Calculated properties

compound & symmetry & method & net spin moment [μB/atom] \\
\hline
Li2In3Sn3 & P-3m1, trigonal & r2SCAN & 0.00 \\